CrTaZr (space group Imma) was studied in DFT (r2SCAN), where its volume of the unit cell (Z = 4) equals 220.3 Å³ and its volume per atom equals 18.36 Å³. Within DFT (r2SCAN), Ni3InAs (space group P-6m2) is found to have a unit cell volume (5 atoms) of 70.30 Å³. SnScAuSe<sub>3</sub> (space group Pnma) was studied in r2SCAN+rVV10, where its unit cell volume (24 atoms) equals 587.3 Å³. Within MACE-MPA-0 (machine-learned potential), Co<sub>7</sub>Ta<sub>6</sub> (space group R-3m) is found to have a volume of the conventional unit cell (hexagonal axes, 39 atoms) of 537.1 Å³ and a volume per atom of 13.77 Å³. Within r2SCAN+rVV10, Cd<sub>2</sub>TeSe (space group I-42d) is found to have a cell volume (16 atoms) of 502.1 Å³ and a volume per atom of 31.38 Å³. Cu<sub>8</sub>O<sub>2</sub>SeS (space group F-43m) was studied in DFT-PBEsol, where its volume of the conventional unit cell (Z = 4) equals 777.6 Å³. Mn3N (space group P6322) was studied in DFT (r2SCAN), where its unit cell volume (8 atoms) equals 94.48 Å³. YBr3 (space group Pm-3m) was studied in DFT (r2SCAN), where its unit-cell volume equals 172.1 Å³ and its number of atoms in the cell equals 4. AlIrBaO<sub>6</sub> (space group P312) was studied in DFT-PBEsol, where its unit cell volume equals 127.1 Å³ and its number of atoms in the cell equals 9. Au<sub>8</sub>Ba<sub>3</sub> (space group Immm) was studied in DFT (r2SCAN), where its cell volume equals 588.9 Å³ and its number of formula units Z equals 2. Zn<sub>3</sub>Hg<sub>2</sub>MgS<sub>6</sub> (space group P3m1) was studied in hybrid DFT (HSE06), where its volume of the unit cell equals 268.1 Å³, its number of formula units Z equals 1 and its volume per atom equals 22.34 Å³. GdNi₂Ge₂ (space group No. 139) was studied in PET-OMat-S (machine-learned potential), where its unit cell volume equals 164.5 Å³, its number of atoms in the cell equals 10 and its volume per atom equals 16.45 Å³. ZnCa<sub>3</sub>O<sub>4</sub> (space group Pm-3m) was studied in PET-OMAD-S (machine-learned potential), where its unit cell volume equals 101.1 Å³ and its number of formula units Z equals 1. Within MS2, GaIn<sub>3</sub>Sb<sub>2</sub>As<sub>2</sub> (space group P3m1) is found to have a volume of the unit cell of 239.0 Å³ and a number of formula units Z of 1. Within PET-OMat-S (machine-learned potential), GaRhMo<sub>6</sub> (space group Pm-3) is found to have a cell volume V of 122.8 Å³, a number of formula units Z of 1 and a volume per atom of 15.35 Å³. BiCd(OH)Te<sub>2</sub>·5H<sub>2</sub>O (space group Cm) was studied in optB86b-vdW, where its volume of the unit cell (42 atoms) equals 596.0 Å³.